When ZrSi2C3 (No. 44) (using the TiSi2C3 cell parameters) is calculated with SevenNet-0 (machine-learned potential), the frequency of the lowest Γ-point optical mode (negative values denote imaginary frequencies) is 146.3 cm-1.
We ran HSE06 hybrid DFT on MnCrCl6 (C2) and found that its calculated monolayer energy gap is 1.69 eV.
When TiRhP (titanium rhodium phosphide) (No. 62) is calculated with r2SCAN meta-GGA, the Drude plasma energy ħΩ_p is 1.12 eV, the r.m.s. Fermi speed is 2.30 ×10⁵ m/s, the ρ_0λ product is 95.3 ×10⁻¹⁶ Ω m², the plasma frequency along the direction where it is lowest is 1.04 eV, the maximum plasma frequency is 1.21 eV and the ρ × λ (best axis) is 86.7 ×10⁻¹⁶ Ω m².
We ran the study of a defect in DD-RSH-CAM (with r²SCAN's lattice and size correction) on interstitial P in MgCdSi2As4 (I-4) and found that its depth of the defect donor level below the conduction band edge (DD-RSH-CAM functional) is 1.13 eV, its defect acceptor level above the VBM (DD-RSH-CAM) is 1.02 eV and its depth of the deepest CTL from the closest band edge (DD-RSH-CAM functional) is 0.92 eV.
We ran r2SCAN meta-GGA on cubic FeVSb and found that its ρ is 7.56 g/cc.
When Zn3TeSe2 (No. 9) is calculated with r2SCAN meta-GGA, the shear elastic modulus is 28 GPa and the elastic modulus is 73 GPa.
When LaRhAs2 (lanthanum rhodium arsenide) (No. 63) is calculated with r2SCAN meta-GGA, the occupied As 4s band centre relative to E_F is -11.47 eV, the number of electrons in occupied 4p states per As atom is 3.4 and the occupied As 4p band centre relative to E_F is -3.81 eV.
When YBi3Te6 (yttrium bismuth telluride) (No. 11) is calculated with r²SCAN+rVV10, the minimum bismuth–tellurium bond distance d_min is 2.97 Å and the minimum yttrium–tellurium bond distance d_min is 3.15 Å.